First-principles data

When Yb5Pb3 [P63/mcm] is calculated with r2SCAN, the unit cell volume is 499.2 Å³ and the number of atoms in the cell is 16.